First-principles data

1. Sr3Ga2P4 (C2/c), Ga on the P site (Ga_P), site 8f at 0.12 0.32 0.02: r2SCAN with HSE06 band edges (2−/−) level relative to the valence band maximum 1.44 eV, (2−/−) level's depth below the conduction band minimum 0.33 eV
2. ZnWN2 (P63/mmc), substitutional Ce on the Zn site (Ce_Zn): r2SCAN with HSE06 band edges (remark: further charges may be stable) (+/2+) level relative to the valence band maximum 0.41 eV, (+/2+) level's depth below the conduction band minimum 0.55 eV
3. rutile tin dioxide, vacancy-Nb pair (V_O–Nb_Sn): PBE0 (+/3+) level relative to the valence band maximum 2.66 eV
4. antimonselite (antimony selenide), substitutional N on the Se site (N_Se), site 4c at 0.24 0.25 0.23: r2SCAN+rVV10 with HSE06 band edges (remark: The perfect crystal gains by a distortion that a defect or a carrier set off in another calculation, so it is probably unstable at 0 K, and these numbers are for the undistorted form) (−/+) level relative to the valence band maximum 0.45 eV, (−/+) level's depth below the conduction band minimum 0.44 eV
5. mercury telluride (P3221), substitutional In on the Hg site (In_Hg): DFT-HSE06 (0/+) level relative to the valence band maximum 0.95 eV, donor ionization energy (0/+) 0.00 eV
6. MgHg2Cd2Te5 (I-4m2), Te vacancy (V_Te), site 2c at 0 0.5 0.25: DD-RSH-CAM (0/2+) level relative to the valence band maximum 0.81 eV, (0/2+) level's depth below the conduction band minimum 0.57 eV, (2−/0) level relative to the valence band maximum 1.34 eV, (2−/0) level's depth below the conduction band minimum 0.04 eV
7. BaSnS3 (Pnma), substitutional N on the S site (N_S), site 4c at 0.47 0.25 0.1: r2SCAN+rVV10 with HSE06 band edges (remark: further charges may be stable) (−/+) level relative to the valence band maximum 0.79 eV, (−/+) level's depth below the conduction band minimum 0.90 eV
8. aluminum nitride, Zn-Ca pair (Zn_Al–Ca_Al): DFT-r2SCAN (0/+) level relative to the valence band maximum -0.02 eV, acceptor ionization energy (−/0) 0.48 eV, (2−/−) level relative to the valence band maximum 1.56 eV